Calculated properties

Formula & Symmetry & Method & Remark & Result \\
\hline
GeP$_{3}$ & R$\bar{3}$m & r2SCAN + spin-orbit coupling & The undoped crystal's own electrons and holes change the coefficient by 10 μV/K or more up to 10²¹ per cm³ at 300 K, up to 10²¹ at 600 K and up to 10²¹ at 900 K, and the second set's often at heavier doping and lower temperature too. Those values hang on the overlap, and on giving electrons and holes the same relaxation time. r2SCAN can close a real gap. HSE06 gives these bands no gap & Seebeck coefficient at zero doping and 300 K with 1/τ(E) ∝ DOS(E) 6 uV/K; Seebeck coefficient at zero doping and 600 K with 1/τ(E) ∝ DOS(E) 11 uV/K; Seebeck coefficient at zero doping and 900 K with 1/τ(E) ∝ DOS(E) 14 uV/K \\
CaAg2O4 & I41/a & r2SCAN + spin-orbit coupling & The undoped crystal's own electrons and holes change the coefficient by 10 μV/K or more up to 10¹⁸ per cm³ at 900 K, and the second set's often at heavier doping and lower temperature too. Those values hang on the gap, and on giving electrons and holes the same relaxation time. r2SCAN usually makes a gap too narrow. HSE06 gives these bands a gap of 2.48 eV & Seebeck coefficient at zero doping and 900 K with 1/τ(E) ∝ DOS(E) -727 uV/K \\
Hf$_{3}$Ni$_{4}$Sb$_{4}$ & I$\bar{4}$2m & r2SCAN + spin-orbit coupling & The undoped crystal's own electrons and holes change the coefficient by 10 μV/K or more up to 10¹⁸ per cm³ at 600 K and up to 10¹⁹ at 900 K, and the second set's often at heavier doping and lower temperature too. Those values, of which some even have their sign reversed, hang on the gap, and on giving electrons and holes the same relaxation time. HSE06 gives these bands a gap of 0.84 eV & Seebeck coefficient at zero doping and 600 K with 1/τ(E) ∝ DOS(E) -394 uV/K; Seebeck coefficient at zero doping and 900 K with 1/τ(E) ∝ DOS(E) -315 uV/K \\
Ag$_{2}$HgS$_{2}$SnTe$_{2}$ & C2 & HSE06 + spin-orbit coupling & - & Seebeck coefficient at zero doping and 300 K with 1/τ(E) ∝ DOS(E) -956 uV/K; Seebeck coefficient at zero doping and 600 K with 1/τ(E) ∝ DOS(E) -497 uV/K; Seebeck coefficient at zero doping and 900 K with 1/τ(E) ∝ DOS(E) -325 uV/K \\
Rh$_{2}$(SO$_{4}$)$_{3}$ & R$\bar{3}$ & r2SCAN + spin-orbit coupling & The holes are so heavy that they may hop rather than move in bands, which the calculation assumes & Seebeck coefficient at zero doping and 900 K with 1/τ(E) ∝ DOS(E) -475 uV/K \\
Ag$_{2}$SiTe$_{3}$ & Cmc2$_{1}$ & HSE06 + spin-orbit coupling & - & Seebeck coefficient at zero doping and 600 K with 1/τ(E) ∝ DOS(E) -356 uV/K; Seebeck coefficient at zero doping and 900 K with 1/τ(E) ∝ DOS(E) -101 uV/K \\